Simulation summary

(101)-oriented orthorhombic ScCoGa surface (Pnma, no. 62) by r2SCAN (remark: on (101), next to Co and Sc) -> energy of N2's fragments side by side in r2SCAN -1.93 eV